Q: What does r2SCAN+U give for Ag₅Co₃F₁₂ (space group P6̄2m, #189)?
A: The Co–F nearest-neighbor distance is 1.96 Å and the Ag–F nearest-neighbor distance is 2.46 Å.

Q: What does r2SCAN+rVV10 give for C₁₁H₁₅N₃O₅ (space group P1̄, #2)?
A: The H–N nearest-neighbor distance is 1.02 Å, the H–O nearest-neighbor distance is 1.03 Å, the C–H nearest-neighbor distance is 1.08 Å, the C–O nearest-neighbor distance is 1.22 Å, the C–N nearest-neighbor distance is 1.33 Å and the nearest-neighbour C–C distance is 1.38 Å.

Q: What does DFT-r2SCAN give for Co₃Sn₅Sb (space group P2/m, #10)?
A: The Co–Sb nearest-neighbor distance is 2.42 Å and the Co–Sn nearest-neighbor distance is 2.48 Å.

Task: estimate the r2SCAN+rVV10 result for SmDyNCl₃ (space group C2/m, #12).
Answer: Dy–N nearest-neighbor distance 2.22 Å, Sm–N nearest-neighbor distance 2.34 Å, Dy–Cl nearest-neighbor distance 2.74 Å and Sm–Cl nearest-neighbor distance 2.81 Å

Q: What does r2SCAN+U give for LiFe(SeO₄)Cl (space group P2₁/m, #11)?
A: The Se–O nearest-neighbor distance is 1.63 Å, the Fe–O nearest-neighbor distance is 2.00 Å, the Li–O nearest-neighbor distance is 2.10 Å and the Fe–Cl nearest-neighbor distance is 2.43 Å.

Q: What does DFT-r2SCAN give for Fe₂Rh₅Cu (space group I4/mmm, #139)?
A: The Fe–Rh nearest-neighbor distance is 2.65 Å, the Rh–Cu nearest-neighbor distance is 2.65 Å and the nearest-neighbour Rh–Rh distance is 2.65 Å.

Q: What does DFT-r2SCAN give for Zr3Ti2Zn (space group P4/mmm)?
A: The Zr–Zn nearest-neighbor distance is 2.92 Å and the Zr–Ti nearest-neighbor distance is 2.98 Å.

Task: estimate the r2SCAN+rVV10 result for TlLaI (space group P3̄m1, #164).
Answer: nearest-neighbour Tl–Tl distance 2.94 Å, Tl–La nearest-neighbor distance 3.18 Å and La–I nearest-neighbor distance 3.33 Å

Task: estimate the DFT-r2SCAN result for Sr₂Au₄ZnSi₃ (space group P4̄m2, #115).
Answer: Au–Si nearest-neighbor distance 2.48 Å, Au–Zn nearest-neighbor distance 2.58 Å and Sr–Si nearest-neighbor distance 3.36 Å

Q: What does r2SCAN+rVV10 give for C10H8Cl2N2O3S2Sb2 (space group P-1)?
A: The H–Cl nearest-neighbor distance is 2.56 Å.

Task: estimate the r2SCAN+U result for UTi₂O₆ (space group C2/m, #12).
Answer: Ti–O nearest-neighbor distance 1.87 Å and U–O nearest-neighbor distance 2.24 Å

Task: estimate the r2SCAN+U result for RaY2Mn2O7 (space group I4/mmm).
Answer: Mn–O nearest-neighbor distance 1.97 Å, Y–O nearest-neighbor distance 2.13 Å and Ra–O nearest-neighbor distance 2.77 Å

Q: What does DFT-r2SCAN give for TiV₃Ge₂C₂ (space group P3m1, #156)?
A: The V–C nearest-neighbor distance is 2.04 Å, the Ti–C nearest-neighbor distance is 2.10 Å and the V–Ge nearest-neighbor distance is 2.60 Å.

Task: estimate the r2SCAN+rVV10 result for Rb₂KPuBr₆ (space group P2₁/c, #14).
Answer: Pu–Br nearest-neighbor distance 2.85 Å, K–Br nearest-neighbor distance 3.16 Å and Rb–Br nearest-neighbor distance 3.39 Å

Task: estimate the DFT-r2SCAN result for BaBiRuO₆ (space group P312, #149).
Answer: Ru–O nearest-neighbor distance 1.95 Å, Bi–O nearest-neighbor distance 2.13 Å and Ba–O nearest-neighbor distance 2.70 Å

Q: What does DFT-r2SCAN give for Ag₃MnCr₈S₁₆ (space group R3m, #160)?
A: The Mn–S nearest-neighbor distance is 2.36 Å, the Cr–S nearest-neighbor distance is 2.38 Å and the Ag–S nearest-neighbor distance is 2.44 Å.

Task: estimate the DFT-r2SCAN result for RbTlW₂O₈ (space group P3̄m1, #164).
Answer: W–O nearest-neighbor distance 1.74 Å, Tl–O nearest-neighbor distance 2.21 Å and Rb–O nearest-neighbor distance 3.01 Å

Q: What does DFT-r2SCAN give for Ti₃Co₄Ge₂Si₂ (space group Immm, #71)?
A: The Co–Si nearest-neighbor distance is 2.28 Å, the Co–Ge nearest-neighbor distance is 2.30 Å, the Ti–Ge nearest-neighbor distance is 2.64 Å and the Ti–Si nearest-neighbor distance is 2.64 Å.

Q: What does r2SCAN+rVV10 give for Sr8PtGa2 (space group C2/m)?
A: The Sr–Pt nearest-neighbor distance is 2.98 Å and the Sr–Ga nearest-neighbor distance is 3.21 Å.

Task: estimate the DFT-r2SCAN result for BaSm₂Ti₃O₁₀ (space group Cmcm, #63).
Answer: Ti–O nearest-neighbor distance 1.75 Å, Sm–O nearest-neighbor distance 2.37 Å and Ba–O nearest-neighbor distance 2.66 Å

Q: What does r2SCAN+rVV10 give for Na₂ThPa₂Te₆ (space group C2/m, #12)?
A: The Pa–Te nearest-neighbor distance is 3.12 Å, the Th–Te nearest-neighbor distance is 3.15 Å and the Na–Te nearest-neighbor distance is 3.18 Å.

Task: estimate the DFT-r2SCAN result for Fr₂NaScF₆ (space group Fm3̄m, #225).
Answer: Sc–F nearest-neighbor distance 2.04 Å, Na–F nearest-neighbor distance 2.44 Å and Fr–F nearest-neighbor distance 3.17 Å

Task: estimate the DFT-r2SCAN result for Ag₂Zn₂Ga (space group C2/c, #15).
Answer: Ag–Zn nearest-neighbor distance 2.73 Å and Zn–Ga nearest-neighbor distance 2.73 Å

Task: estimate the r2SCAN+U result for Zn₃CoFe₈O₁₆ (space group P4̄m2, #115).
Answer: Co–O nearest-neighbor distance 1.97 Å, Zn–O nearest-neighbor distance 1.97 Å and Fe–O nearest-neighbor distance 2.03 Å

Task: estimate the r2SCAN+rVV10 result for CdInF₃ (space group C2/m, #12).
Answer: Cd–F nearest-neighbor distance 2.26 Å and In–F nearest-neighbor distance 2.40 Å

Q: What does DFT-r2SCAN give for Sr₂AgSn (space group Fm3̄m, #225)?
A: The Sr–Ag nearest-neighbor distance is 3.44 Å and the Sr–Sn nearest-neighbor distance is 3.44 Å.

Task: estimate the DFT-r2SCAN result for CeHTe (space group P63/mmc).
Answer: Ce–H nearest-neighbor distance 2.42 Å and Ce–Te nearest-neighbor distance 3.27 Å

Task: estimate the r2SCAN+U result for Mo₄O₁₁ (space group Pc, #7).
Answer: Mo–O nearest-neighbor distance 1.75 Å

Task: estimate the r2SCAN+rVV10 result for (C₂H₁₀N₂)Br₂ (space group C2/m, #12).
Answer: H–N nearest-neighbor distance 1.02 Å, C–H nearest-neighbor distance 1.09 Å and H–Br nearest-neighbor distance 2.31 Å

Task: estimate the r2SCAN+rVV10 result for Cr2S3 (space group R-3m).
Answer: Cr–S nearest-neighbor distance 2.33 Å

Q: What does r2SCAN+rVV10 give for NpHBr2 (space group P63/mmc)?
A: The Np–H nearest-neighbor distance is 2.29 Å and the Np–Br nearest-neighbor distance is 3.00 Å.

Q: What does r2SCAN+U+rVV10 give for Cd₂CoBr₆ (space group P3̄1m, #162)?
A: The Co–Br nearest-neighbor distance is 2.63 Å and the Cd–Br nearest-neighbor distance is 2.77 Å.